Computed values

## ZnAu2O4 [C2/c], temperature: 300
Boltzmann equation in r2SCAN results
mean lattice thermal conductivity in r2SCAN at 300 K: 2.97 W/(m K)

## neodymium pyrogermanate [P2₁/c, no. 14], temperature: 300
Boltzmann equation in r2SCAN results
mean lattice thermal conductivity in r2SCAN at 300 K: 2.61 W/(m K)
lattice thermal conductivity in its worst direction at 300 K by the Boltzmann equation in r2SCAN: 2.35 W/(m K)
ratio of the best direction's lattice thermal conductivity to the worst's at 300 K by the Boltzmann equation in r2SCAN: 1.32
mean width of the phonons, as a share of their frequency, in r2SCAN at 300 K: 2.1 %
share of the lattice thermal conductivity that is tunnelling between modes at 300 K by the Boltzmann equation in r2SCAN: 17 %

## PdPbF₄ [I4/mcm, no. 140], temperature: 300
Boltzmann equation in r2SCAN results
mean lattice thermal conductivity in r2SCAN at 300 K: 1.9 W/(m K)

## TiO2-II [Pbcn], temperature: 300
Boltzmann equation in r2SCAN results
mean lattice thermal conductivity in r2SCAN at 300 K: 7.6 W/(m K)
lattice thermal conductivity in its worst direction at 300 K by the Boltzmann equation in r2SCAN: 5.44 W/(m K)
ratio of the best direction's lattice thermal conductivity to the worst's at 300 K by the Boltzmann equation in r2SCAN: 1.68
mean width of the phonons, as a share of their frequency, at 300 K by the Boltzmann equation in r2SCAN: 2.7 %
share of the lattice thermal conductivity that is tunnelling between modes at 300 K by the Boltzmann equation in r2SCAN: 10 %
measured: TiO2 (phase not stated): thermal conductivity 3.4 W/(m K) (ceramic, commercial substrate)